At the r2SCAN+U level, Ba4SrFeOs2O12 in R-3m, rhombohedral shows a maximum local moment m_max of 3.97 Bohr magnetons, a saturation magnetization of 0.00 T, an absolute value of the spin polarization at EF of 0.00 % and an energy of the lowest non-ferromagnetic order relative to the ferromagnetic state of -90 meV per magnetic atom.

According to r2SCAN, Ti2GeO2 in P1, triclinic (remark: the magnetic order is undecided) has a maximum local moment m_max of 0.59 Bohr magnetons, a saturation magnetization of 0.01 T, an absolute value of the spin polarization at EF of 6 % and an energy of the lowest non-ferromagnetic order relative to the ferromagnetic state of 0.0 meV per magnetic atom.

At the r2SCAN level, ReCoNi12Zn2 in P4/mmm shows a maximum local moment m_max of 2.09 Bohr magnetons, a saturation magnetization of 0.36 T, an absolute value of the spin polarization at EF of 55 % and an energy of the lowest non-ferromagnetic order relative to the ferromagnetic state of 15 meV per magnetic atom.

At the r2SCAN+rVV10 level, BiRuF7 in P21/c (remark: the magnetic order is undecided) shows a maximum local moment m_max of 1.15 Bohr magnetons, a saturation magnetization of 0.00 T and an energy of the lowest non-ferromagnetic order relative to the ferromagnetic state of -1 meV per magnetic atom.

At the r2SCAN level, LaO2 in C2/m, monoclinic (remark: the magnetic order is undecided) shows a maximum local moment m_max of 0.28 Bohr magnetons, a saturation magnetization of 0.08 T and an energy of the lowest non-ferromagnetic order relative to the ferromagnetic state of 0.0 meV per magnetic atom.

At the r2SCAN level, Mn3Al4Ge2 in Fdd2, orthorhombic shows a maximum local moment m_max of 2.97 Bohr magnetons, a saturation magnetization of 0.00 T, an absolute value of the spin polarization at EF of 0.00 % and an energy of the lowest non-ferromagnetic order relative to the ferromagnetic state of -126 meV per magnetic atom.

At the r2SCAN+U level, La2NiGaO6 in P21/c, monoclinic shows a maximum local moment m_max of 1.09 Bohr magnetons, a saturation magnetization of 0.10 T and an energy of the lowest non-ferromagnetic order relative to the ferromagnetic state of 15 meV per magnetic atom.

At the r2SCAN+U level, CoMn2WO6 in P-1, triclinic shows a maximum local moment m_max of 4.12 Bohr magnetons, a saturation magnetization of 0.00 T and an energy of the lowest non-ferromagnetic order relative to the ferromagnetic state of -15 meV per magnetic atom.